Computed values

| crystal | space group | case | method | absolute Seebeck coefficient S(T = 900 K) at doping level N = 1e+18 cm⁻³ [μV/K] | absolute Seebeck coefficient S(T = 900 K) at doping level N = 1e+19 cm⁻³ [μV/K] | absolute Seebeck coefficient S(T = 900 K) at doping level N = 1e+20 cm⁻³ [μV/K] | absolute Seebeck coefficient S(T = 900 K) at doping level N = 1e+21 cm⁻³ [μV/K] |
|---|---|---|---|---|---|---|---|
| Cd(OH)2 | Cm | holes | r2SCAN + spin-orbit coupling | 888 | 689 | 491 | 293 |